Computed values

DFT (LDA) predicts that a silicon-for-ruthenium substitution in ruthenium diboride (Pmmn, No. 59) (1 in 8) (remark: doubtful: it includes the strain energy of another functional's geometry) has an energy of substitution of 2.75 eV.

BEEF-vdW gives a hafnium-for-yttrium substitution (next to 12 Si) in Pt1 Si3 Y2 (P6/mmm, No. 191) (1 in 8) (remark: doubtful) an energy of substitution of 1.34 eV.

DFT-HSE06 gives Ti substituting for Hf in MgHf2Ga9 (P4/mmm) (1 in 8) (remark: doubtful: it includes the strain energy of another functional's geometry) an energy of substitution of 0.29 eV.

DFT-PBEsol predicts that an indium-for-tin substitution in C2 Nb4 P1 Sn1 (P-6m2, No. 187) (1 in 4) has an energy of substitution of 0.06 eV.

DFT-PBEsol gives Ag substituting for Pd in SrPd4In6 (I-42m) (1 in 12) an energy of substitution of 0.91 eV.

DFT-r2SCAN gives Sn substituting for As (site 3 of 3) in Y2CoNi3As4 (C222) (1 in 12) an energy of substitution of 1.13 eV.

DFT-HSE06 predicts that B substituting for C in Ba3RhC3N3 (P63/m) (1 in 12) (remark: doubtful: it includes the strain energy of another functional's geometry) has an energy of substitution of -0.37 eV.

DFT-HSE06 predicts that a bismuth-for-tellurium substitution (next to 1 Hg and 3 Zn) in Hg1 Se1 Te3 Zn3 (P3m1, No. 156) (1 in 12) has an energy of substitution of 1.96 eV.

DFT (LDA) gives V substituting for W (site 5 of 5) in W5MoIr5Cu (Pm) (1 in 10) (remark: doubtful: it includes the strain energy of another functional's geometry) an energy of substitution of -0.35 eV.

PET-OMAD-S (machine-learned potential) predicts that Cu substituting for Zn in chalcopyrite ZnSnAs2 (I-42d) (1 in 8) has an energy of substitution of 0.71 eV.

DFT-r2SCAN predicts that Au substituting for Hf in rock-salt HfC (Fm-3m) (1 in 16) has an energy of substitution of 7.38 eV.

SevenNet-l3i5 (machine-learned potential) predicts that In substituting for Si in orthorhombic Ba2SiO4 (Pnma) (1 in 4) has an energy of substitution of 7.79 eV.

GAM predicts that a germanium-for-bismuth substitution in monoclinic Ba2BiSbO6 (1 in 4) (remark: doubtful: it includes the strain energy of another functional's geometry) has an energy of substitution of 0.55 eV.

SCAN+rVV10 predicts that a thallium-for-aluminum substitution in Al1 Ca2 Ni3 Si4 (P-4m2, No. 115) (1 in 4) (remark: doubtful: it includes the strain energy of another functional's geometry) has an energy of substitution of 1.71 eV.

OFR2 predicts that Zn substituting for Na in NaBGeO4 (I-4) (1 in 8) (remark: doubtful: it includes the strain energy of another functional's geometry) has an energy of substitution of 3.60 eV.

DFT-r2SCAN predicts that a palladium-for-copper substitution in Cu1 Ge1 Sr1 (P213, No. 198) (1 in 8) has an energy of substitution of -1.00 eV.

r2SCAN+rVV10 predicts that V substituting for Sn (next to 4 S and 2 Se) in Nb2Sn3S6Se4 (P1) (1 in 6) (remark: doubtful: it includes the strain energy of another functional's geometry) has an energy of substitution of -1.28 eV.

DFT (LDA) predicts that an indium-for-mercury substitution (site 1 of 3) in Cd3 Hg3 S5 Se1 (P1, No. 1) (1 in 9) (remark: doubtful: it includes the strain energy of another functional's geometry) has an energy of substitution of -0.50 eV.

mBEEF predicts that a selenium-for-arsenic substitution (site 2 of 2) in As1 In4 P2 Sb1 (Cm, No. 8) (1 in 6) (remark: doubtful: it includes the strain energy of another functional's geometry) has an energy of substitution of 0.17 eV.

DFT-HSE06 predicts that a platinum-for-rhodium substitution (11-fold site) in As1 Rh6 Sb3 Sr1 (P-6m2, No. 187) (1 in 18) has an energy of substitution of 0.49 eV.

DFT-HSE06 gives a copper-for-nickel substitution in Ca1 Ni2 O5 (Pmmn, No. 59) (1 in 8) an energy of substitution of 1.95 eV.

DFT-r2SCAN gives Nb substituting for Ta in Ta4Mo5 (I4/mmm) (1 in 12) an energy of substitution of 0.07 eV.

DFT-PBEsol gives Zr substituting for Hf in HfNi2B2 (I4/mmm) (1 in 5) an energy of substitution of 0.02 eV.

PET-OMat-S+D3(BJ) (machine-learned potential) gives a sodium-for-potassium substitution in H6 K1 Mg2 Rb1 (P4/mmm, No. 123) (1 in 4) an energy of substitution of 0.50 eV.